DFT results

compound	space group	method	relative increase in electron-phonon resistivity with temperature at 300 K in r²SCAN (spin-orbit correction included, if any) [% per K]
NbTe3	Cmcm	Ziman's formula (on r2SCAN's electron-phonon coupling, with PBEsol's spin-orbit correction)	0.351